Task: estimate the r2SCAN+rVV10 result for monoclinic TlPrP2Se6 (No. 14).
Answer: n(Tl 6s) per atom summed over filled states 2.0, thallium 6s band centre (filled states only, valence band top at zero) -3.94 eV, n(Tl 6p) per atom summed over filled states 0.9, n(Pr 5d) per atom summed over filled states 1.8, n(P 3p) per atom summed over filled states 3.0 and n(Se 4p) per atom summed over filled states 4.4